According to r²SCAN, CuB6AsSe (Pmna) has a unit cell volume (36 atoms) of 436.3 Å³.

At the HSE level, URhSn$_5$ (P4/mmm) shows a unit cell volume (7 atoms) of 164.2 Å³.